With r²SCAN, we obtain for NaLi2Bi (Fm-3m) a unit cell volume (Z = 4) of 339.3 Å³.

Calculations on BaCuTe2 (I-4m2) with r²SCAN yield a unit cell volume (Z = 2) of 243.9 Å³ and a volume per atom of 30.48 Å³.

Calculations on ruthenium monoboride (P63/mmc) with r²SCAN yield a unit cell volume (4 atoms) of 40.52 Å³.

Calculations on Ru2CoAl3 (Pmmm) with PET-OMat-S (machine-learned potential) yield a unit cell volume (Z = 2) of 155.9 Å³ and a volume per atom of 12.99 Å³.

With MACE-MPA-0+D3(BJ) (machine-learned potential), we obtain for ScTaN2O (Cmmm) a unit cell volume (20 atoms) of 321.7 Å³.

Calculations on MoPb2 (P6222) with r²SCAN yield a unit cell volume of 198.5 Å³, a number of atoms in the cell of 9 and a volume per atom of 22.06 Å³.

Calculations on NaTiNCl (R3m) with PBEsol yield a unit cell volume (hexagonal axes, 12 atoms) of 174.9 Å³ and a volume per atom of 14.57 Å³.

Calculations on spinel MgRh2O4 with r²SCAN yield a unit cell volume (56 atoms) of 623.8 Å³.

Calculations on LaInSe (P4/nmm) with r²SCAN+rVV10 yield a unit cell volume of 171.4 Å³ and a number of atoms in the cell of 6.

With r²SCAN, we obtain for InGaAl3As5 (Imm2) a unit cell volume (20 atoms) of 477.7 Å³.

Calculations on Ba2TaVN6 (Amm2) with HSE06 yield a unit cell volume of 331.7 Å³ and a number of formula units Z of 2.

Calculations on Ni2V4O9 (Cc) with r²SCAN+U+rVV10 yield a unit cell volume (Z = 4) of 587.4 Å³ and a volume per atom of 9.790 Å³.

With HSE06, we obtain for Ir2Cu2Rh (C2/m) a unit cell volume (Z = 2) of 132.6 Å³ and a volume per atom of 13.26 Å³.

Calculations on NaMgScTe3 (R3m) with r²SCAN yield a unit cell volume (hexagonal axes) of 549.4 Å³, a number of atoms in the cell of 18 and a volume per atom of 30.52 Å³.

With PBEsol, we obtain for Sc3In3Al2N8 (P2/m) a unit cell volume of 176.3 Å³ and a number of atoms in the cell of 16.

With Stillinger-Weber (force field), we obtain for Cd5SSeTe3 (R3m) a unit cell volume (hexagonal axes, 30 atoms) of 921.7 Å³.